Simulation summary

According to GAM, AlTiO3 in R-3 (ε_biax = +1% in the (0001) plane, all other strains zero) has a N(E) within ~0.2 eV of EF of 0.443 states/eV per atom, a spin polarization near the Fermi level of 100 % and a largest local magnetic moment (spin contribution) of 0.891 μ_B.

According to r2SCAN+SOC, the (001) surface of PtAg8 in I4/mmm (6.0 Å film) (remark: doubtful) has a N(E) within ~0.2 eV of EF of 0.352 states/eV per atom.

According to rev-vdW-DF2, PtWS4 in P2/m has a N(E) within ~0.2 eV of EF of 0.476 states/eV per atom.

According to r2SCAN+SOC, the orthorhombic SnPd(1 1 0) surface (film thickness 6.6 Å) has a N(E) within ~0.2 eV of EF of 0.495 states/eV per atom.

According to PBEsol, SnScZn2 in P4/mmm has a N(E) within ~0.2 eV of EF of 0.291 states/eV per atom, a Fermi-surface average of vF of 8.210 10⁵ m/s, a shear modulus (VRH average) of 54.91 GPa, a polycrystalline Young's modulus (Hill) of 135.2 GPa, an elastic stiffness coefficient c11 of 155.2 GPa and an elastic stiffness coefficient c12 of 60.62 GPa.

At the r2SCAN level, Al2Cu2PtIrNi2 in P-4m2 shows a N(E) within ~0.2 eV of EF of 0.525 states/eV per atom.

According to LDA, Li5NiTi2 in I4/mmm (same cell size and shape as Ti2NiZn5) has a N(E) within ~0.2 eV of EF of 0.960 states/eV per atom.

According to MS-PBEl, AuSr2O4 in I4/mmm has a N(E) within ~0.2 eV of EF of 0.078 states/eV per atom.